DFT results

- LaMg2AuSn in No. 107: r2SCAN lanthanum 5d density of states at the Fermi energy per eV per lanthanum atom 0.77, lanthanum 4f density of states at the Fermi energy per eV per lanthanum atom 0.077, gold 5d density of states at the Fermi energy per eV per gold atom 0.049, tin 5s density of states at the Fermi energy per eV per tin atom 0.023, tin 5p density of states at the Fermi energy per eV per tin atom 0.29